Computed values

When Sb7O5F11 in C2, No. 5 (under 5 GPa) is calculated with PBEsol, the d_max from O to its first coordination shell is 2.228 angstrom and the change in cell volume is -10.08 %.
When orthorhombic ZrMo2O8 ((001) plane strained biaxially by -0.8%) is calculated with r²SCAN, the d_max from O to its first coordination shell is 2.054 angstrom and the relative change in the (001) interplanar spacing is 0.587 %.
We ran r²SCAN on Sc2TaNbO8 (scandium tantalum niobium oxide) in Pnc2, No. 30 (under 8 GPa) and found that its d_max from O to its first coordination shell is 2.129 angstrom and its change in cell volume is -3.441 %.